Computed values

r2SCAN run on Sr3FeN3 (P63/m) finished: total spin moment per formula unit = 0.00 μB
r2SCAN run on BiRuO3 (R3m) (remark: another spin order may be lower) finished: total spin moment per formula unit = 1.00 μB
r2SCAN run on TlGeI3 (R3c) finished: total spin moment per formula unit = 0.00 μB
r2SCAN+rVV10 run on CaPb2 (I41/amd) finished: total spin moment per formula unit = 0.00 μB
rVV10+U run on Na2MnF6 (Fm-3m) (remark: another spin order may be lower) finished: total spin moment per formula unit = 3.00 μB
optB88-vdW run on TlAcTe2 (Fm-3m) finished: total spin moment per formula unit = 0.00 μB
PBE run on La3Ni4Zn4 (Immm) finished: total spin moment per formula unit = 0.00 μB
r2SCAN run on Sr2(BH4)I3 (P3m1) finished: total spin moment per formula unit = 0.00 μB